crystal  symmetry  case  theory  result
Au2HfAl  Fm-3m, cubic  -  r2SCAN meta-GGA  energy above hull (E_hull) 49 meV per atom; cohesive energy (E_coh) 4.72 eV atom⁻¹; electronic density of states at the Fermi level N(EF) 0.26 per eV per atom; unrenormalized Sommerfeld coefficient γ0 2.44 mJ/(mol K²); ρ_calc 14.02 g cm⁻³; E_form (SOC) -0.551 eV atom⁻¹
Cs3CdCl5  I4/mcm, tetragonal  -  r2SCAN+rVV10  vibrational entropy at 50 K 103.5 J/(mol K); vibrational entropy at 100 K 214.2 J/(mol K); vibrational entropy at 200 K 351.9 J/(mol K); vibrational entropy at 298 K 437.4 J/(mol K); vibrational entropy at 600 K 592.2 J/(mol K); vibrational entropy at 1000 K 706.5 J/(mol K)
half-Heusler YPdBi  -  -  r2SCAN meta-GGA  vibrational entropy at 50 K 17.1 J/(mol K); vibrational entropy at 100 K 49.8 J/(mol K); vibrational entropy at 200 K 95.1 J/(mol K); vibrational entropy at 298 K 123.9 J/(mol K); vibrational entropy at 600 K 175.2 J/(mol K); vibrational entropy at 1000 K 213.3 J/(mol K)
CrCoB  Fmmm, orthorhombic  -  PBEsol+DMFT  coefficient of the T-linear term in the electronic heat capacity 16.146 mJ/(mol K²)
B3P2Sb  Imm2, orthorhombic  -  GGA-PBEsol  lowest optical-branch frequency at the BZ center (negative for an imaginary mode) 171.0 1/cm; average linear thermal expansion coefficient at 300 K 3.512 ×10⁻⁶ K⁻¹; heat-capacity-weighted average of the mode Grüneisen parameters at 300 K 0.758; Cp at 300 K 97.32 J/(mol K); third-law entropy at 298.15 K 81.72 J/(mol K)
NiPSe  P3m1, trigonal  cell parameters taken from NiPTe  PBEsol+DMFT  coefficient of the T-linear term in the electronic heat capacity 2.280 mJ/(mol K²)
Ca2MgPtO6  P21/c, monoclinic  -  r2SCAN meta-GGA  energy above hull (E_hull) 51 meV per atom; cohesive energy (E_coh) 4.97 eV atom⁻¹; electronic density of states at the Fermi level N(EF) 0.35 per eV per atom; unrenormalized Sommerfeld coefficient γ0 8.3 mJ/(mol K²); ρ_calc 5.70 g cm⁻³; E_form (SOC) -2.133 eV atom⁻¹
BaBAsS4  Pnma, orthorhombic  -  r2SCAN+rVV10  vibrational entropy at 50 K 29.4 J/(mol K); vibrational entropy at 100 K 77.7 J/(mol K); vibrational entropy at 200 K 155.4 J/(mol K); vibrational entropy at 298 K 210.7 J/(mol K); vibrational entropy at 600 K 321.3 J/(mol K); vibrational entropy at 1000 K 407.4 J/(mol K)
CaNiGe  P4/nmm, tetragonal  -  r2SCAN meta-GGA  constant-volume heat capacity (Cv, 50 K) 21.6 J/(mol K); constant-volume heat capacity (Cv, 100 K) 48.9 J/(mol K); constant-volume heat capacity (Cv, 200 K) 66.6 J/(mol K); constant-volume heat capacity (Cv, 298 K) 70.8 J/(mol K); constant-volume heat capacity (Cv, 600 K) 73.8 J/(mol K); constant-volume heat capacity (Cv, 1000 K) 74.4 J/(mol K)
NdCu9Al2  I41/amd, tetragonal  -  r2SCAN meta-GGA  energy above hull (E_hull) 17 meV per atom; electronic density of states at the Fermi level N(EF) 0.50 per eV per atom; unrenormalized Sommerfeld coefficient γ0 14.2 mJ/(mol K²); ρ_calc 7.68 g cm⁻³
Ga3CrTe6  P-31m  -  PET-OMat, harmonic, on a structure that the potential relaxed and DFT didn't  edge ratio ν_high/ν_low of the lowest-lying vibrational band gap predicted by an ML potential (1 for a gapless spectrum) 1.09; ZPE (MLIP) 22.5 meV per atom; harmonic lattice entropy at 298 K from ML force field phonons 427 J/(mol K)
CaPt3In2  P6/mmm, hexagonal  -  r2SCAN meta-GGA  energy above hull (E_hull) 95 meV per atom; cohesive energy (E_coh) 4.71 eV atom⁻¹; electronic density of states at the Fermi level N(EF) 0.29 per eV per atom; unrenormalized Sommerfeld coefficient γ0 4.14 mJ/(mol K²); ρ_calc 11.64 g cm⁻³; E_form (SOC) -0.690 eV atom⁻¹
Ti2Sn  I4/mmm, tetragonal  shear strain of +2.4% between the [001] and [100] directions  PBEsol+DMFT  coefficient of the T-linear term in the electronic heat capacity 9.927 mJ/(mol K²)
ZrTa3C4  I4/mmm, tetragonal  element: Ta  a learned potential, harmonic, on a structure that the potential relaxed and DFT didn't  edge ratio ν_high/ν_low of the lowest-lying vibrational band gap predicted by an ML potential (1 for a gapless spectrum) 1.31; ZPE (MLIP) 71.4 meV per atom; harmonic lattice entropy at 298 K from ML force field phonons 155.2 J/(mol K); MLIP-predicted mean tantalum phonon frequency 142 1/cm; rms displacement of Ta along one axis at 298 K from a machine-learned potential 0.050 Å
CrIrTe  Cmcm, orthorhombic  -  PBEsol+DMFT  coefficient of the T-linear term in the electronic heat capacity 3.426 mJ/(mol K²)
ZrNi2Si2  P4/nmm, tetragonal  -  r2SCAN meta-GGA  energy above hull (E_hull) 11 meV per atom; cohesive energy (E_coh) 5.70 eV atom⁻¹; electronic density of states at the Fermi level N(EF) 0.36 per eV per atom; unrenormalized Sommerfeld coefficient γ0 4.20 mJ/(mol K²); ρ_calc 6.51 g cm⁻³
WCrB2  I41md, tetragonal  -  PBEsol+DMFT  coefficient of the T-linear term in the electronic heat capacity 5.388 mJ/(mol K²)
Ti2MoAl5  I4/mmm, tetragonal  -  PBEsol+DMFT  coefficient of the T-linear term in the electronic heat capacity 20.336 mJ/(mol K²)
Ag2Ni3F8  C2/m, monoclinic  -  r2SCAN+U  constant-volume heat capacity (Cv, 50 K) 66 J/(mol K); constant-volume heat capacity (Cv, 100 K) 146 J/(mol K); constant-volume heat capacity (Cv, 200 K) 243 J/(mol K); constant-volume heat capacity (Cv, 298 K) 282 J/(mol K); constant-volume heat capacity (Cv, 600 K) 312 J/(mol K); constant-volume heat capacity (Cv, 1000 K) 320 J/(mol K)
VRh2Zn  P4/mmm, tetragonal  -  r2SCAN meta-GGA  energy above hull (E_hull) 60 meV per atom; cohesive energy (E_coh) 4.71 eV atom⁻¹; electronic density of states at the Fermi level N(EF) 0.53 per eV per atom; unrenormalized Sommerfeld coefficient γ0 5.00 mJ/(mol K²); ρ_calc 9.92 g cm⁻³
TiAu3Zn3  R-3, rhombohedral  -  PBEsol+DMFT  coefficient of the T-linear term in the electronic heat capacity 16.646 mJ/(mol K²)
BaGa4C5  P21/m  -  PET-MAD, harmonic, on a structure that the potential relaxed and DFT didn't  edge ratio ν_high/ν_low of the lowest-lying vibrational band gap predicted by an ML potential (1 for a gapless spectrum) 1; ZPE (MLIP) 93.7 meV per atom; harmonic lattice entropy at 298 K from ML force field phonons 241 J/(mol K)
SrIr2CuGa4  R-3m, rhombohedral  -  r2SCAN meta-GGA  energy above hull (E_hull) 103 meV per atom; cohesive energy (E_coh) 4.34 eV atom⁻¹; electronic density of states at the Fermi level N(EF) 0.50 per eV per atom; unrenormalized Sommerfeld coefficient γ0 9.52 mJ/(mol K²); ρ_calc 9.42 g cm⁻³; E_form (SOC) -0.421 eV atom⁻¹
GeAsS  Pnna, orthorhombic  -  r2SCAN+rVV10  vibrational entropy at 50 K 12.3 J/(mol K); vibrational entropy at 100 K 33.0 J/(mol K); vibrational entropy at 200 K 68.7 J/(mol K); vibrational entropy at 298 K 94.5 J/(mol K); vibrational entropy at 600 K 144.0 J/(mol K); vibrational entropy at 1000 K 181.5 J/(mol K)
Y5Ni2Al3  Cmcm, orthorhombic  -  r2SCAN meta-GGA  energy above hull (E_hull) 21 meV per atom; cohesive energy (E_coh) 4.51 eV atom⁻¹; electronic density of states at the Fermi level N(EF) 0.74 per eV per atom; unrenormalized Sommerfeld coefficient γ0 17.5 mJ/(mol K²); ρ_calc 4.68 g cm⁻³
GaTiSbO6  P21212, orthorhombic  -  PET-MAD, harmonic, on a structure that the potential relaxed and DFT didn't  edge ratio ν_high/ν_low of the lowest-lying vibrational band gap predicted by an ML potential (1 for a gapless spectrum) 1; ZPE (MLIP) 72.9 meV per atom; harmonic lattice entropy at 298 K from ML force field phonons 151.2 J/(mol K)
Sc2FeC2  C2/m  (001) surface, 10.8 Å film  PBEsol+DMFT  coefficient of the T-linear term in the electronic heat capacity 22.005 mJ/(mol K²)
Ti4IrBi2  I4/mcm  -  r2SCAN meta-GGA  energy above hull (E_hull) 0.0 meV per atom; cohesive energy (E_coh) 4.82 eV atom⁻¹; electronic density of states at the Fermi level N(EF) 0.37 per eV per atom; unrenormalized Sommerfeld coefficient γ0 6.16 mJ/(mol K²); ρ_calc 9.26 g cm⁻³; E_form (SOC) -0.452 eV atom⁻¹
ZrRh2Ga  Immm  -  PBEsol+DMFT  coefficient of the T-linear term in the electronic heat capacity 2.704 mJ/(mol K²)
Ru5CoNi2  I4/mmm, tetragonal  at a pressure of 16 GPa  PBEsol+DMFT  coefficient of the T-linear term in the electronic heat capacity 52.696 mJ/(mol K²)
Ti2FeN  P63/mmc, hexagonal  -  PBEsol+DMFT  coefficient of the T-linear term in the electronic heat capacity 7.152 mJ/(mol K²)
Y2Rh2Ir3B4  Fmmm, orthorhombic  -  r2SCAN meta-GGA  energy above hull (E_hull) 0.0 meV per atom; cohesive energy (E_coh) 6.78 eV atom⁻¹; electronic density of states at the Fermi level N(EF) 0.32 per eV per atom; unrenormalized Sommerfeld coefficient γ0 8.2 mJ/(mol K²); ρ_calc 11.08 g cm⁻³; E_form (SOC) -0.839 eV atom⁻¹